Calculated properties

Q: What does r²SCAN+rVV10 give for SnTa2Se4 in R-3m?
A: The formation energy is -0.80 eV/atom.